[r2SCAN] FePt9Ga2 (P4/mmm): largest on-site spin moment (sphere-integrated) = 3.64 μB
[SevenNet-l3i5 (machine-learned potential)] Mg3Zn4O7 (R3m): ΔEf = -1.9 eV/atom
[r2SCAN+rVV10] CsO(013) (Immm) with a CdS(10-10) (P6_3mc) overlayer, lattice match 2: work of interfacial separation = 0.285 J/m2, shortest distance across the interface = 3.51 angstrom, interface dipole (ID) = 3.27 eV
[r2SCAN] PdZn8 (I4/mmm): hyperbolic bandwidth = 0.00 eV, average interband contribution to Im(ε) in the 800–2500 nm range = 48